orthorhombic BiYGeO5 (Pbca); r2SCAN shifted to the HSE06 gap with spin–orbit coupling; refractive index at 589 nm (along a) 2.09; refractive index at 589 nm (along b) 2.07; refractive index at 589 nm (along c) 2.07